Computed values

When the Ta3AlC2(0001)/NbRh3(111) interface is calculated with r2SCAN+rVV10, the work of separation is 5.63 J/m², the shortest distance across is 2.48 Å and the contact potential is -0.01 eV.
We ran r2SCAN+rVV10 on the In(101)/ZnO(10−10) (wurtzite structure) interface (remark: this method failed a lab check: a work of adhesion's change between two substrates) and found that its work of separation is 1.05 J/m², its work of adhesion (at most twice the metal's surface energy) is 1.03 J/m² and its contact angle is 0 degrees.
When the TiSi2(021) [Cmcm]/NiAs(10-10) interface is calculated with r2SCAN+rVV10, the work of separation is 2.14 J/m², the shortest distance across is 2.25 Å and the contact potential is -0.175 eV.
When I4/mmm NbGa3(001) on Fm-3m Al(100) is calculated with r2SCAN+rVV10, the work of separation is 2.82 J/m², the shortest distance across is 2.58 Å and the contact potential is -0.00234 eV.
We ran r2SCAN+rVV10 on the Au(111)/Hf5Si3(0001) interface and found that its work of separation is 4.02 J/m², its shortest distance across is 2.47 Å and its contact potential is 2.09 eV.
We ran r2SCAN+rVV10 on the KH(100)/cubic CdS(110) interface and found that its work of separation is 0.729 J/m², its shortest distance across is 1.87 Å and its interface dipole is -3.52 eV.
When the MgSc2S4(100)/monoclinic BiVO4(010) interface is calculated with r2SCAN+rVV10, the work of separation is 1.10 J/m², the shortest distance across is 2.04 Å and the interface dipole is 1.22 eV.
We ran r2SCAN+rVV10 on the TiNiSn(100)/MgSe(100) interface and found that its work of separation is 1.17 J/m², its shortest distance across is 2.45 Å and its interface dipole is 0.813 eV.
When P213 PtAl(100) on Pbcn Mo2C(111) is calculated with r2SCAN+rVV10, the work of separation is 3.38 J/m², the shortest distance across is 2.17 Å and the contact potential is 0.448 eV.
When C2/m SrBi2O4(100) on R-3m KYS2(10-14) is calculated with r2SCAN+rVV10, the work of separation is 0.38 J/m², the shortest distance across is 2.30 Å and the interface dipole is -0.63 eV.
When the hexagonal CdSe(10-10)/InP(111)A interface, fit 2 is calculated with r2SCAN+rVV10, the work of separation is 0.924 J/m², the shortest distance across is 2.51 Å and the interface dipole is 0.859 eV.
We ran r2SCAN+rVV10 on the ZrSi(010)/fcc Co(100) interface and found that its work of separation is 3.85 J/m², its shortest distance across is 2.25 Å and its contact potential is 0.07 eV.